crystal  space group  theory  remark  result
Bi$_{4}$Zn$_{2}$Hf$_{8}$Cs  P4/mmm, no. 123  r2SCAN+rVV10  -  unit cell volume 395.6 Å³; number of atoms in the cell 15
La12PdAuIn4  P-62m  DFT (PBEsol)  -  unit cell volume 541.1 Å³; number of formula units Z 1
RhCoTa  C2/m, no. 12  r2SCAN meta-GGA  -  unit cell volume (Z = 4) 165.0 Å³
pyrochlore-type Sc$_{2}$Si$_{2}$O$_{7}$  -  PET-OMAD-S+D3(BJ) (machine-learned potential)  -  unit cell volume 788.4 Å³; number of formula units Z 8
Fe5Co2Pd  R3m  EAM (force field)  -  unit cell volume (hexagonal axes) 284.7 Å³; number of atoms in the cell 24
luzonite-type Ga$_{3}$InP$_{4}$  P-43m, no. 215  DFT (PBEsol)  -  unit cell volume (8 atoms) 170.9 Å³
Ta5V  Cmmm  r2SCAN meta-GGA  -  unit cell volume (Z = 2) 207.9 Å³
CrFeTe$_{5}$  P2$_{1}$/c, no. 14  r2SCAN+rVV10  -  unit cell volume (Z = 8) 1474 Å³; volume per atom 26.32 Å³
NbTiSi  P3m1, no. 156  DFT (PBE)  -  unit cell volume (3 atoms) 52.08 Å³
Eu$_{3}$ClF$_{6}$  P6$_{3}$/m, no. 176  r2SCAN meta-GGA  -  unit cell volume (20 atoms) 328.0 Å³; volume per atom 16.40 Å³
B2 NiTi  -  RPBE  -  unit cell volume 28.02 Å³; number of formula units Z 1; volume per atom 14.01 Å³
Al$_{4}$Mn$_{4}$W$_{3}$CrMo$_{4}$  P-43m, no. 215  SevenNet-0 (machine-learned potential)  not the ground state  unit cell volume 228.6 Å³; number of formula units Z 1; volume per atom 14.29 Å³
hcp Ti  -  MACE-MPA-0 (machine-learned potential)  -  unit cell volume 34.55 Å³; number of atoms in the cell 2
AlMgKSb$_{2}$  C2/m, no. 12  r2SCAN+rVV10  -  unit cell volume (Z = 4) 620.2 Å³
SrSiH6  R-3m  r2SCAN+rVV10  -  unit cell volume (hexagonal axes) 230.6 Å³; number of atoms in the cell 24
AlScYN$_{3}$  Imm2, no. 44  r2SCAN meta-GGA  -  unit cell volume 139.2 Å³; number of atoms in the cell 12
Al$_{2}$Ag$_{3}$Ni$_{2}$Cu  Pmm2, no. 25  r2SCAN meta-GGA  -  unit cell volume 111.7 Å³; number of formula units Z 1
SiO$_{2}$  I4/mmm, no. 139  BKS (force field)  -  unit cell volume 421.2 Å³; number of atoms in the cell 24
ScCuS$_{2}$  P3m1, no. 156  r2SCAN meta-GGA  -  unit cell volume (4 atoms) 72.44 Å³
ZrI$_{2}$Br  Amm2, no. 38  HSE06+D3  -  unit cell volume 622.7 Å³; number of formula units Z 4; volume per atom 38.92 Å³
Co$_{6}$GeSi$_{2}$  P-62m, no. 189  DFT (PBE)  -  unit cell volume 104.8 Å³; number of atoms in the cell 9
InGa2B2Sb5  R3m  r2SCAN+SOC  -  unit cell volume (hexagonal axes, 30 atoms) 768.2 Å³; volume per atom 25.61 Å³
HgCdSSe  P3m1, no. 156  Stillinger-Weber (force field)  -  unit cell volume 105.7 Å³; number of atoms in the cell 4; volume per atom 26.43 Å³
Cs2Au2Hg  Cm  r2SCAN meta-GGA  -  unit cell volume 403.5 Å³; number of atoms in the cell 10; volume per atom 40.35 Å³